Simulation summary

At the DFT (r2SCAN) level, N substituting for Se next to Re substituting for W in 2H-WSe2 (remark: at or just beyond a band edge in HSE06) shows a transition level ε(0/-) measured from the VBM of 1.26 eV.
At the PET-OMat-S (machine-learned potential) level, tetragonal Fe5Sn4Si (space group P4/mmm) shows a bulk elastic modulus of 111 GPa.
According to GFN1-xTB (tight binding), rhombohedral AlB4P3As2 (space group R3m) (external pressure of 6 GPa) has a calculated smallest valence-to-conduction band gap at the same k-point of 0.753 eV.
At the optB86b-vdW level, neutral interstitial He in rhombohedral Ti2AgAl3 (space group R-3m) (24 atoms per supercell, pure elements as reference) (remark: doubtful: it includes the strain energy of another functional's geometry) shows a formation enthalpy of 2.58 eV.
At the DFT (r2SCAN) level, delafossite CuRhO2 (space group R-3m) (T = 300 K) shows a wavenumber below which modes carry 50% of the heat in a polycrystal with 100 nm grains of 165 1/cm and a wavenumber below which modes carry 90% of the heat in a polycrystal with 100 nm grains of 258 1/cm.
At the r²SCAN + SOC level, cubic Cd4Te3Se (space group P-43m) (remark: The undoped crystal's own electrons and holes change the coefficient by 10 μV/K or more up to 10¹⁸ per cm³ at 900 K, and the second set's often at heavier doping and lower temperature too. Those values hang on the gap, and on giving electrons and holes the same relaxation time. r2SCAN usually makes a gap too narrow. HSE06 gives these bands a gap of 1.17 eV) shows an intrinsic electrical conductivity divided by the relaxation time at 600 K of 0.0011 ×10¹⁸ per Ω m s and an intrinsic electrical conductivity divided by the relaxation time at 900 K of 0.029 ×10¹⁸ per Ω m s.
According to DFT (r2SCAN), monoclinic Sc6Ge2Se3S (space group C2/m) has a shear modulus of 57.3 GPa, a Young's modulus (Y) of 141 GPa, a Poisson's coefficient ν of 0.23, a D_calc of 4.67 g/cm^3, a K of 85.5 GPa and a universal anisotropy factor AU of 0.42.
At the DFT-PBEsol level, monoclinic Rb2Li2ThO4 (space group C2/m) (+1.5% equibiaxial strain in (010)) shows a wavenumber of the lowest-lying optical phonon at the Brillouin zone centre (negative if imaginary) of 37.39 1/cm, a one-third of the trace of the high-frequency dielectric tensor of 3.452 and a zero-frequency electronic refractive index (directional average) of 1.858.
According to hybrid DFT (HSE06), trigonal CuMgF6 (space group P312) has a largest absolute integrated magnetization in any Cu atomic sphere of 0.58 μB and a largest absolute integrated magnetization in any F atomic sphere of 0.14 μB.
At the DFT (r2SCAN) level, Cu3Ti4Te8 (space group P-3m1) shows a D_calc of 6.67 g/cm^3, an energy above the convex hull of competing phases of 118 meV per atom, an atomization energy per atom of 3.78 eV per atom and a total DOS at the Fermi energy of 0.32 per eV per atom.
At the DFT (r2SCAN) level, tetragonal MnPd2Ga (space group I4/mmm) shows a cell volume per atom of 14.6 Å³/atom.
At the HSE06 + SOC level, electron transport in monoclinic C4H10CuIN2 (space group C2/m) shows a 900 K Seebeck coefficient when doped to 1e+18 carriers per cubic centimeter of -599 uV/K, a 900 K Seebeck coefficient when doped to 1e+19 carriers per cubic centimeter of -402 uV/K, a 900 K Seebeck coefficient when doped to 1e+20 carriers per cubic centimeter of -213 uV/K and a 900 K Seebeck coefficient when doped to 1e+21 carriers per cubic centimeter of -80 uV/K.